GFN1-xTB (tight binding) gives trigonal Mo3WS2Se6 (P3m1) (remark: doubtful: it relaxed to a cell whose proportions differ from the given one's by over 8%) a conventional cell volume (12 atoms) of 229.2 Å³ and a volume per atom of 19.10 Å³. DFT (r2SCAN) predicts that Pt7Ag (Fm-3m) has a unit cell volume (Z = 4) of 493.5 Å³. LAK predicts that CsRbAgSbI6 (P4mm) has a cell volume V of 462.0 Å³, a number of formula units Z of 1 and a volume per atom of 46.20 Å³. MACE-MPA-0 (machine-learned potential) predicts that hexagonal Laves phase Cr2Hf has a conventional cell volume of 181.0 Å³, a number of formula units Z of 4 and a volume per atom of 15.09 Å³. DFT (LDA) predicts that orthorhombic PdNb (Pnma) has a unit-cell volume of 124.5 Å³ and a number of formula units Z of 4. r2SCAN+U predicts that rhombohedral Fe2MnGeO6 (R-3) has a conventional cell volume (hexagonal axes) of 619.8 Å³ and a number of formula units Z of 6. AM05 predicts that orthorhombic ordered NaCl0.5Br0.5 (Amm2) has a unit cell volume of 217.1 Å³ and a number of atoms in the cell of 8. r2SCAN+U+rVV10 gives rhombohedral Co2Cs3Br8 (R-3m) a conventional cell volume (hexagonal axes, Z = 3) of 1398 Å³. DFT (r2SCAN) gives monoclinic CaLi4TeI4 (C2/m) a cell volume of 674.2 Å³, a number of atoms in the cell of 20 and a volume per atom of 33.71 Å³. HSE06+D3 predicts that orthorhombic GeS (Pnma) has a unit cell volume of 169.6 Å³ and a number of formula units Z of 4. DFT-PBEsol gives hexagonal ZrSiC2 (P6_3mc) a unit cell volume of 105.1 Å³ and a number of formula units Z of 2. HISS gives CaLuSeS (P4mm) a volume of the unit cell of 177.4 Å³ and a number of formula units Z of 2. PET-OMat-S (machine-learned potential) gives monoclinic silica (C2/c) a cell volume V of 370.5 Å³, a number of formula units Z of 8 and a volume per atom of 15.44 Å³. r2SCAN+rVV10 predicts that SnGe2Te3 (Cm) has a unit cell volume of 344.3 Å³, a number of formula units Z of 2 and a volume per atom of 28.69 Å³. DFT (r2SCAN) predicts that hexagonal Ni5Ca (P6/mmm) has a unit cell volume of 80.34 Å³, a number of formula units Z of 1 and a volume per atom of 13.39 Å³. r2SCAN+U gives rhombohedral TiFe20O32 (R32) a unit-cell volume (hexagonal axes) of 1762 Å³ and a number of formula units Z of 3. DFT-PBE gives hexagonal TiSiC2 (P6_3mc) a unit cell volume (Z = 2) of 94.69 Å³. Stillinger-Weber (force field) predicts that orthorhombic ordered Cd0.75Hg0.25S (Amm2) has a unit cell volume of 436.7 Å³ and a number of atoms in the cell of 16. rSCAN predicts that wurtzite zinc sulfide (P6_3mc) has a unit cell volume of 78.18 Å³ and a number of formula units Z of 2. DFT (LDA) predicts that rock-salt ZrN (Fm-3m) has a cell volume of 92.99 Å³ and a number of atoms in the cell of 8. DFT (r2SCAN) gives hexagonal PdMg3 (P6_3/mmc) a volume of the unit cell (Z = 2) of 155.0 Å³ and a volume per atom of 19.38 Å³. hybrid DFT (HSE06) predicts that Sn5GeSi4C2 (Cm) has a cell volume of 518.6 Å³ and a number of atoms in the cell of 24. DFT (LDA) gives Ag2CdGeS3Se (Cm) a unit cell volume (16 atoms) of 356.2 Å³. r2SCAN+rVV10 predicts that rhombohedral Ga2I3 (R-3) has a volume of the unit cell (hexagonal axes) of 1265 Å³ and a number of atoms in the cell of 30.